When AlGa3PSb3 (Pmm2) is calculated with GGA-PBEsol, the Debye temperature ΘD from the average sound velocity is 288.8 K.